Simulation summary

We ran HSE06 on lithium niobate-type ferrous titanate (remark: the magnetic order is undecided) and found that its net magnetic moment is 0.00 μB per formula unit.
When rhodium(III) phosphate [Imma, orthorhombic] is calculated with r2SCAN, the M_tot is 0.00 μB per formula unit.
When MnCd2S3 [I-4m2, tetragonal] is calculated with optB86b-vdW, the net magnetic moment per f.u. is 0.00 μB.
When V2RuAg [I-4m2, tetragonal] is calculated with r2SCAN, the total spin moment is 0.00 μB/formula unit.
We ran HSE06 on Li2SiS3 [Imm2, orthorhombic] and found that its magnetic moment is 0.00 μB/formula unit.
When MgMn6Ge6 [Immm, orthorhombic] is calculated with r2SCAN, the magnetic moment is 0.00 μB/formula unit.
We ran LDA on V2Hf2S7Se [P3m1, trigonal] (remark: another spin order may be lower) and found that its net moment is 1.94 μB/formula unit.
We ran PBEsol on delafossite copper scandium oxide [R-3m, rhombohedral] and found that its total spin moment is 0.00 μB per formula unit.
We ran EV93 on Ni3AuCu2 [P6/mmm, hexagonal] (remark: doubtful; another spin order may be lower) and found that its magnetic moment is 1.19 μB/formula unit.
When MnFe2S4 [Pc] is calculated with HSE06, the total spin moment per formula unit is 0.00 μB.
We ran r²SCAN+U on NaCrPuO6 [C2/c, monoclinic] and found that its net magnetic moment per f.u. is 3.00 μB.
We ran HSE06 on vanadia [Pnnm, orthorhombic] and found that its net moment is 0.00 μB/formula unit.